{"formula": "θ-Al2Cu", "sg": "I4/mcm", "xc": "PET-OMAD-S (machine-learned potential)", "entropy at 298.15 K [J/(mol K)]": 87.72}